Formula, Functional, Saddle energy on oxide [eV], Reaction energy on oxide [eV], Log10 of the selectivity for oxide
(CH3)2BCl (T = 100 °C), "PySCF (B3LYP, small basis)", 0.42, -0.28, -2.99